| Formula | Symmetry | Functional | Result |
|---|---|---|---|
| HfP2S6 | Fdd2, #43 | r2SCAN+SOC | SOC-induced valence-band spin splitting 6 meV; magnitude of the conduction-band spin splitting 4 meV |
| SrPdS2 | Cmcm, #63 | r2SCAN+SOC | SOC-induced valence-band spin splitting 0.00 meV; coefficient α of the SOC-induced valence-band spin splitting 0.00 eV Å; magnitude of the conduction-band spin splitting 0.00 meV; spin-splitting strength α in the conduction band 0.00 eV Å |
| RbBiTe2 | R-3m | r2SCAN+SOC | SOC-induced valence-band spin splitting 0.00 meV; coefficient α of the SOC-induced valence-band spin splitting 0.00 eV Å; magnitude of the conduction-band spin splitting 0.00 meV; spin-splitting strength α in the conduction band 0.00 eV Å |
| TlAs3O8 | P-3, #147 | r2SCAN+SOC | SOC-induced valence-band spin splitting 0.00 meV; coefficient α of the SOC-induced valence-band spin splitting 0.00 eV Å; magnitude of the conduction-band spin splitting 0.00 meV; spin-splitting strength α in the conduction band 0.00 eV Å |
| Y3CuGeSe7 | P63 | r2SCAN+SOC | SOC-induced valence-band spin splitting 120 meV; magnitude of the conduction-band spin splitting 3 meV |
| C13H14AgClN2O4S2 | P-1, #2 | r2SCAN+SOC | SOC-induced valence-band spin splitting 0.00 meV; coefficient α of the SOC-induced valence-band spin splitting 0.00 eV Å; magnitude of the conduction-band spin splitting 0.00 meV; spin-splitting strength α in the conduction band 0.00 eV Å |
| C10H10CaO8S2 | P-1 | r2SCAN+SOC | SOC-induced valence-band spin splitting 0.00 meV; coefficient α of the SOC-induced valence-band spin splitting 0.00 eV Å; magnitude of the conduction-band spin splitting 0.00 meV; spin-splitting strength α in the conduction band 0.00 eV Å |
| RbCaIrH6 | F-43m, #216 | r2SCAN+SOC | SOC-induced valence-band spin splitting 470 meV; magnitude of the conduction-band spin splitting 0.00 meV; spin-splitting strength α in the conduction band 0.10 eV Å |
| Cs3InBi2 | Ibam, #72 | r2SCAN+SOC | SOC-induced valence-band spin splitting 0.00 meV; coefficient α of the SOC-induced valence-band spin splitting 0.00 eV Å; magnitude of the conduction-band spin splitting 0.00 meV; spin-splitting strength α in the conduction band 0.00 eV Å |
| TlBiP2S6 | P21, #4 | r2SCAN+SOC | SOC-induced valence-band spin splitting 0.00 meV; magnitude of the conduction-band spin splitting 260 meV; spin-splitting strength α in the conduction band 1.3 eV Å |
| La2Cu2O2TeSe | P4mm | r2SCAN+SOC | SOC-induced valence-band spin splitting 0.00 meV; magnitude of the conduction-band spin splitting 0.00 meV |
| KLu(SO4)2 | R-3, #148 | r2SCAN+SOC | SOC-induced valence-band spin splitting 0.00 meV; coefficient α of the SOC-induced valence-band spin splitting 0.00 eV Å; magnitude of the conduction-band spin splitting 0.00 meV; spin-splitting strength α in the conduction band 0.00 eV Å |
| C6H4CuN5 | P-1, #2 | r2SCAN+SOC | SOC-induced valence-band spin splitting 0.00 meV; coefficient α of the SOC-induced valence-band spin splitting 0.00 eV Å; magnitude of the conduction-band spin splitting 0.00 meV; spin-splitting strength α in the conduction band 0.00 eV Å |
| Rb2Y2SnO6 | C2/m, #12 | r2SCAN+SOC | SOC-induced valence-band spin splitting 0.00 meV; coefficient α of the SOC-induced valence-band spin splitting 0.00 eV Å; magnitude of the conduction-band spin splitting 0.00 meV; spin-splitting strength α in the conduction band 0.00 eV Å |
| C18H16O3 | P-1, #2 | r2SCAN+SOC | SOC-induced valence-band spin splitting 0.00 meV; coefficient α of the SOC-induced valence-band spin splitting 0.00 eV Å; magnitude of the conduction-band spin splitting 0.00 meV; spin-splitting strength α in the conduction band 0.00 eV Å |
| C7H6ClNS | P-1, #2 | r2SCAN+SOC | SOC-induced valence-band spin splitting 0.00 meV; coefficient α of the SOC-induced valence-band spin splitting 0.00 eV Å; magnitude of the conduction-band spin splitting 0.00 meV; spin-splitting strength α in the conduction band 0.00 eV Å |
| Sr2CeZnS5 | Cmc21, #36 | r2SCAN+SOC | SOC-induced valence-band spin splitting 0.00 meV; magnitude of the conduction-band spin splitting 1 meV |
| NaLi2AsI6 | R3, #146 | r2SCAN+SOC | SOC-induced valence-band spin splitting 130 meV; magnitude of the conduction-band spin splitting 56 meV |
| KTlSb2O4 | C2 | r2SCAN+SOC | SOC-induced valence-band spin splitting 14 meV; magnitude of the conduction-band spin splitting 110 meV; spin-splitting strength α in the conduction band 0.47 eV Å |
| SrAg2SnSe3S | P1, #1 | r2SCAN+SOC | SOC-induced valence-band spin splitting 0.00 meV; magnitude of the conduction-band spin splitting 0.00 meV; spin-splitting strength α in the conduction band 0.12 eV Å |
| RbCuHfSe3 | P21/m, #11 | r2SCAN+SOC | SOC-induced valence-band spin splitting 0.00 meV; coefficient α of the SOC-induced valence-band spin splitting 0.00 eV Å; magnitude of the conduction-band spin splitting 0.00 meV; spin-splitting strength α in the conduction band 0.00 eV Å |
| Na3GaS3 | P21/c, #14 | r2SCAN+SOC | SOC-induced valence-band spin splitting 0.00 meV; coefficient α of the SOC-induced valence-band spin splitting 0.00 eV Å; magnitude of the conduction-band spin splitting 0.00 meV; spin-splitting strength α in the conduction band 0.00 eV Å |
| 12R-PbI2 | R-3m, #166 | r2SCAN+SOC | SOC-induced valence-band spin splitting 0.00 meV; coefficient α of the SOC-induced valence-band spin splitting 0.00 eV Å; magnitude of the conduction-band spin splitting 0.00 meV; spin-splitting strength α in the conduction band 0.00 eV Å |
| Sr2PbUS6 | R3, #146 | r2SCAN+SOC | SOC-induced valence-band spin splitting 8 meV; coefficient α of the SOC-induced valence-band spin splitting 0.20 eV Å; magnitude of the conduction-band spin splitting 53 meV; spin-splitting strength α in the conduction band 0.23 eV Å |